Task: estimate the PET-OMAD-S (machine-learned potential) result for IrCu (P4/mmm).
Answer: lowest optical phonon frequency at Γ (imaginary shown as negative) 163.7 cm-1

Task: estimate the DFT-PBEsol result for ZrV$_3$ (Fm$\bar{3}$m).
Answer: D$_{calc}$ 6.759 g/cc, mean distance to the closest neighbouring atom 2.690 Å, lattice parameter a 6.213 Å, avg. distance from V to its 8 NNs 2.690 Å and avg. distance from Zr to its 8 NNs 2.690 Å

Q: What does DFT-r2SCAN give for Gd$_4$N$_2$S$_3$ (C2/m)?
A: The modulus of rigidity (G) is 44 GPa and the modulus of elasticity in tension is 112 GPa.

Task: estimate the DFT-r2SCAN result for OsRh (P$\bar{6}$m2).
Answer: volume per atom 14 A^3/atom

Q: What does DFT-r2SCAN give for Li$_2$MgGa (F$\bar{4}$3m)?
A: The D$_{calc}$ is 2.62 g/cc, the energy relative to competing phases is 6 meV per atom, the cohesive energy is 2.18 eV/atom and the electronic density of states at the Fermi level N(E$_F$) is 0.28 per eV per atom.

Q: What does DFT-PBE give for BaGa$_2$Si$_2$ (I4/mmm)?
A: The D$_{calc}$ is 5.04 g/cc, the energy relative to competing phases is 80 meV per atom, the cohesive energy is 3.51 eV/atom and the electronic density of states at the Fermi level N(E$_F$) is 0.39 per eV per atom.

Task: estimate the HSE06, of the electrons alone, at long wavelengths result for BiB$_2$O$_4$F (P3$_2$).
Answer: refractive index anisotropy (Δn) 0.039 and refractive index n 1.855

Q: What does r2SCAN+U give for Na$_4$NiOF$_4$ (Cm)?
A: The D$_{calc}$ is 3.51 g/cc.

Q: What does r2SCAN+U give for CsMnVO$_4$ (R$\bar{3}$m)?
A: The volume per atom is 20 A^3/atom.

Q: What does PET-OMAD-S (machine-learned potential) give for LuTi$_3$H$_8$ (Pm$\bar{3}$m)?
A: The polycrystalline transverse sound velocity is 2.453 km/s and the Debye temperature from elastic wave velocities is 415.8 K.

Q: What does DFT-PBE give for BaNi$_{12}$B$_6$ (R$\bar{3}$m)?
A: The enthalpy of formation is -0.3 eV/atom.

Task: estimate the DFT-PBE result for ThCoSi (Cmcm).
Answer: net magnetization 0.0 Bohr magnetons per atom

Task: estimate the mBJ result for Ba3Ti2PbO9 (Amm2) (at 4 GPa).
Answer: effective mass of electrons 0.45 m0

Q: What does DFT-PBE give for LaPtAl (Pnma)?
A: The enthalpy of formation is -1.0 eV/atom.

Q: What does DFT-r2SCAN give for EuTa$_2$Os$_4$Si$_2$ (I4/mmm)?
A: The net magnetization is 0.0 Bohr magnetons per atom.

Q: What does r2SCAN+rVV10 give for Si3Cl4F6 (P-1)?
A: The net magnetization is 0.0 Bohr magnetons per atom.